Calculated properties

Calculations on V2MoTe5Se (Cm, No. 8) with r2SCAN+rVV10 yield a K/μ of 1.62, a longitudinal speed of sound of 3.01 km s⁻¹, a shear-wave speed c_s of 1.75 km s⁻¹, an average sound speed v_avg of 1.95 km s⁻¹, a Debye temperature of 198 K and a minimum lattice thermal conductivity κ_min of 0.42 W m-1 K-1. With DFT (r2SCAN), we obtain for KPd2O3 (R-3m, No. 166) a K/μ of 2.28, a longitudinal speed of sound of 4.72 km s⁻¹, a shear-wave speed c_s of 2.48 km s⁻¹, an average sound speed v_avg of 2.78 km s⁻¹, a Debye temperature of 324 K and a minimum lattice thermal conductivity κ_min of 0.83 W m-1 K-1.